Calculated properties

Within r²SCAN, CaLaPd5Si2 [P4/mmm, No. 123] is found to have a ρλ product along the least favorable axis of 23.7 ×10⁻¹⁶ Ω m². Within HSE06, the tin–vacancy pair (V_C–Sn_C) in diamond (C) is found to have an ε(2+/+) − Ev of 0.02 eV, an Ec − ε(2+/+) of 5.29 eV, an ε(+/0) − Ev of 0.68 eV, an Ec − ε(+/0) of 4.63 eV, an ε(0/-) − Ev of 2.28 eV and an Ec − ε(0/-) of 3.03 eV. Within r²SCAN+rVV10, a Mg3MoN4(110) slab [Pmn21, No. 31] is found to have a γ_surf of 1.44 J/m². SrAg2SiS3Se [P1] was studied in PET-OMAD-S (machine-learned potential), where its lowest optical phonon frequency at Γ (imaginary shown as negative) equals 49.83 cm⁻¹. Within r²SCAN+rVV10, Ba6PS4 [Cmcm] is found to have a C11 of 71.4 GPa, a C12 of 28.5 GPa, a C13 of 20.2 GPa, a C22 of 58.1 GPa, a C23 of 25.3 GPa and a C33 of 57.3 GPa. Within r²SCAN, PdPt6Sb2 [Immm, No. 71] is found to have a g(EF) of 0.56 per eV per atom. Cs2AgTaTe4 [Fddd, No. 70] was studied in Boltzmann equation in r²SCAN+rVV10, where its off-diagonal fraction κOD/κL at 300 K (BTE, r2SCAN) equals 17.00 %, its κL anisotropy (max/min) at 300 K from the r²SCAN phonon BTE equals 2.83, its smallest principal value of the lattice thermal conductivity tensor at 300 K from the Boltzmann transport equation with r²SCAN equals 0.24 W m-1 K-1, its average phonon broadening relative to mode frequency at 300 K from the BTE with the r2SCAN functional equals 4.00 % and its Tr(κL)/3 at 300 K from DFT (r2SCAN) and the Boltzmann transport equation equals 0.43 W m-1 K-1. Holes in Cu2ZnSnSe2S2 [Fmm2, No. 42] was studied in r²SCAN+SOC (remark: The undoped crystal's own electrons and holes change the coefficient by 10 μV/K or more up to 10¹⁸ per cm³ at 300 K, up to 10¹⁹ at 600 K and up to 10²⁰ at 900 K, and the second set's often at heavier doping and lower temperature too. Those values, of which some even have their sign reversed, hang on the gap, and on giving electrons and holes the same relaxation time. r2SCAN usually makes a gap too narrow. HSE06 gives these bands a gap of 0.82 eV), where its (S²σ/τ)_max at T = 300 K equals 13 ×10¹⁰ W/(m K² s), its (S²σ/τ)_max at T = 600 K equals 44 ×10¹⁰ W/(m K² s) and its (S²σ/τ)_max at T = 900 K equals 73 ×10¹⁰ W/(m K² s).